| compound | symmetry | method | unit-cell volume [Å³] | number of atoms in the cell |
|---|---|---|---|---|
| NiAuSn8 | C222 | DFT-r2SCAN | 482.0 | 20 |